Computed values

At the SevenNet-l3i5+D3(BJ) (machine-learned potential) level, SrPbScBiO<sub>6</sub> [#146] shows a unit cell volume (hexagonal axes, 30 atoms) of 426.5 Å³.
At the PET-OMAD-S (machine-learned potential) level, AlAu3O6 [C2/m] shows a unit cell volume of 242.1 Å³ and a number of formula units Z of 2.